First-principles data

| Formula | Symmetry | System | Method | E_vac − E_CBM [eV] |
|---|---|---|---|---|
| monoclinic Cs2GeSe3 | No. 12 | (001) surface, outermost layer Se, subsurface Cs, from the bulk band edges | HSE06 hybrid DFT | 2.53 |
| tetragonal MgBeTe2 | No. 122 | (101) surface, outermost layer half a plane of Te, subsurface Be, from the bulk band edges | r2SCAN+rVV10 | 3.96 |